Calculated properties

According to DFT-r2SCAN, orthorhombic N2SnZn (space group Pna21, #33) has a cell volume of 216.0 Å³, a number of formula units Z of 4 and a volume per atom of 13.50 Å³. According to DFT-PBEsol, O2Pd (space group Pa-3, #205) has a unit cell volume of 130.4 Å³ and a number of atoms in the cell of 12. According to DFT-PBEsol, Se3Tl2 (space group C2/c, #15) has a volume of the conventional unit cell of 529.1 Å³, a number of formula units Z of 4 and a volume per atom of 26.45 Å³. At the DFT-r2SCAN level, BaSrRuNbO6 (space group Fddd) shows a conventional cell volume (160 atoms) of 2088 Å³. According to r²SCAN+SOC, Cu4Te4Ti (space group I-42m, #121) has a unit cell volume of 427.8 Å³ and a number of formula units Z of 2. According to DFT-HSE06, As4Si3 (space group P-43m, #215) has a volume of the unit cell (Z = 1) of 150.4 Å³. According to DFT-HSE06, Au3Li3Mn2 (space group Pmmm, #47) (remark: not the ground state) has a cell volume (8 atoms) of 132.5 Å³. At the PW91 level, Pb3V (space group Pm-3n, #223) shows a volume of the unit cell (8 atoms) of 218.6 Å³.